Computed values

Mo2S3Se (space group P3m1) / PBE+D3(BJ) / cell volume V: 107.1 Å³ / number of atoms in the cell: 6
ordered InP0.5Sb0.5 (space group P-4m2, tetragonal) / r2SCAN meta-GGA / cell volume V (4 atoms): 120.9 Å³ / volume per atom: 30.23 Å³
ScMg2Ag (space group I4/mmm, tetragonal) / r2SCAN meta-GGA / cell volume V (16 atoms): 330.4 Å³ / volume per atom: 20.65 Å³
Ta2Ga5 (space group P4/mbm) / r2SCAN meta-GGA / cell volume V: 236.9 Å³ / number of atoms in the cell: 14